Computed values

When the bcc niobium(100)/triclinic HZO(001) [baddeleyite (001)] interface is calculated with r2SCAN+rVV10 (remark: this method failed a lab check: work of separation), the work of separation per unit area is 2.24 J m⁻².

We ran SevenNet-0 (machine-learned potential) on Zn4HgSe2Te3 (space group R3m) and found that its cell volume per atom is 28 Å³/atom.